Simulation summary

W₃Te₂Se₄ [C2/m, no. 12]
functional: r2SCAN+rVV10
net moment: 0.00 μB per atom

ScMnCoB₂ [I4̄m2, no. 119]
functional: r2SCAN
net moment: 0.00 μB per atom

Mn₂Co₂SiGe [P6̄m2, no. 187], 1 + 1 superlattice
functional: AM05
net moment: 0.86 μB per atom

Mg₂Ti₂Se₅ [P3̄, no. 147]
functional: r2SCAN+rVV10
remark: the magnetic order is undecided
net moment: 0.07 μB per atom

Sc6In3Al [P21/m]
functional: r2SCAN
net moment: 0.00 μB per atom

Nb₂Co₃NiSi₄ [C222, no. 21]
functional: vdW-DF-C09
net moment: 0.02 μB per atom

ZnTiF₆ [R3̄, no. 148]
functional: r2SCAN+U+rVV10
net moment: 0.00 μB per atom

Ba₂YFeO₆ [Fm3̄m, no. 225]
functional: r2SCAN+U
net moment: 0.00 μB per atom

CmPd3 [Pm-3m], +1.5% uniaxial strain along [110]
functional: HSE06
net moment: 0.00 μB per atom

Fe₃CoPt₂Ni₂ [Pmmm, no. 47]
functional: r2SCAN
net moment: 1.62 μB per atom

Tl₄CaO₃ [C2/m, no. 12]
functional: r2SCAN
net moment: 0.00 μB per atom

MgHfAl [Cmcm, no. 63]
functional: r2SCAN
net moment: 0.00 μB per atom

Pu₂Ti₂O₇ [C2/m, no. 12]
functional: r2SCAN+U
net moment: 0.00 μB per atom

TlBe2CrF8 [R-3]
functional: r2SCAN+U
net moment: 0.25 μB per atom

ScHfCoCu [F4̄3m, no. 216]
functional: r2SCAN
net moment: 0.12 μB per atom

ScHfZn₄ [F4̄3m, no. 216]
functional: r2SCAN
net moment: 0.30 μB per atom

CaLaCuGaO₅ [Cm, no. 8]
functional: r2SCAN
net moment: 0.00 μB per atom

Zr2FeRh [Fm-3m]
functional: PBEsol
net moment: 0.21 μB per atom

Bi₂NiSiS₆ [P1̄, no. 2]
functional: r2SCAN+rVV10
net moment: 0.00 μB per atom

Fe₃Co₃Pd₂ [P4mm, no. 99]
functional: r2SCAN
net moment: 1.86 μB per atom

NaLi3SiO4 [I4/m]
functional: r2SCAN
net moment: 0.00 μB per atom

K2Co(SeO4)2·6H2O [P21/c]
functional: r2SCAN+U
net moment: 0.10 μB per atom

TiZn [P4/mmm, no. 123]
functional: PBEsol+SOC
net moment: 0.12 μB per atom

wurtzite GaP [P63mc]
functional: PBEsol
net moment: 0.00 μB per atom